Ca2 F1 O3 Sc1 (space group P4/nmm, no. 129) by DFT-r2SCAN => unit-cell volume 194.2 Å³, number of atoms in the cell 14